First-principles data

Compound & Space group & System & Functional & Remark & Result \\
\hline
V4GeSn3 & P-43m & - & r²SCAN+rVV10 & not the ground state & formation enthalpy 1.13 eV per atom \\
Ag/GaP(001) interface & - & - & r2SCAN & - & interfacial energy σ 1.05 J m-2 \\
Co1 Fe1 Si2 (100) surface & P21 & - & RPBE & - & DFT-RPBE adsorption energy E_ads of H -0.15 eV; ΔE_ads(CH3) at the RPBE level 0.59 eV; DFT-RPBE adsorption energy of atomic hydrogen minus that of CH3 -0.74 eV \\
Ga2 S1 Y6 & P21/c & - & r2SCAN & - & μ0M 0.14 T; spin polarisation P(EF) 28 % \\
TaSe3 & P21/m & electrons & HSE06 + spin-orbit coupling & - & thermoelectric power at 600 K and a carrier density of 1e+18 cm⁻³ 16 μV K⁻¹; thermoelectric power at 600 K and a carrier density of 1e+19 cm⁻³ 12 μV K⁻¹; thermoelectric power at 600 K and a carrier density of 1e+20 cm⁻³ -31 μV K⁻¹; thermoelectric power at 600 K and a carrier density of 1e+21 cm⁻³ -16 μV K⁻¹ \\
hexagonal Sr(0001) covered by hexagonal Ru(0001), coincidence cell 2 & - & - & r²SCAN+rVV10 & - & ideal work of separation (W_sep) 2.40 J m-2; shortest nearest-neighbour distance across the interface 2.82 Å; contact potential difference 2.16 eV \\
Co1 Ni2 V1 & I-4m2 & - & r2SCAN & - & mean interband ε″ (800–2500 nm) 41 \\
C1 Sb2 Sc2 Y2 & I4/mmm & - & LDA & - & electronic density of states near the Fermi level (within about 0.2 eV) 0.878 states/eV per atom \\
Al1 Ti2 Zn1 (102) surface & P4/mmm & - & r2SCAN & - & E_surf 1.75 J m-2 \\
Ag1 Al4 Ga3 & Imm2 & - & r2SCAN & - & width of the hyperbolic region 0.00 eV; mean interband ε″ (800–2500 nm) 105 \\
La1 P1 S1 Sr1 (11-20) surface & R3m & outermost layer La1 P1 S1 Sr1, subsurface La1 P1 S1 Sr1 & r²SCAN+rVV10 & - & outward relaxation of surface P atoms relative to the slab center 0.01 Å; outward relaxation of surface La atoms relative to the slab center -0.18 Å; outward relaxation of surface S atoms relative to the slab center -0.15 Å; outward relaxation of surface Sr atoms relative to the slab center -0.11 Å \\
Dy3Si2O6Cl5 & C2/m & - & r2SCAN & 4f levels left out & E_above_hull 0.0 meV/atom; density 4.39 g/cm³ \\
As2 Cu1 O6 & C2/c & - & r2SCAN & - & E_above_hull 28 meV/atom; E_coh per atom 4.09 eV per atom; density 4.48 g/cm³ \\
Fe2TiGa & Fm-3m & - & r²SCAN+DMFT at 600 K with a fixed double counting, paramagnetic & - & theoretical paramagnetic-phase band gap from dynamical mean-field theory 0.0 eV; maximum root-mean-square z component of the instantaneous local moment in DMFT 1.78 μ_B; largest long-lived local moment along one axis in paramagnetic DMFT 0.45 μ_B \\
Cu4 Ga3 Pt1 Y2 & P-4m2 & - & r2SCAN & - & V/N 16.8 Å3/atom \\
C32H30CoN2O10 & P-1 & - & r²SCAN+rVV10 shifted to the HSE06 gap & - & long-wavelength index of refraction 1.66; clamped-ion dielectric permittivity ε(∞) 2.74; n(589 nm) 1.68; long-wavelength birefringence 0.147; Δn(589 nm) 0.160; constringence 41 \\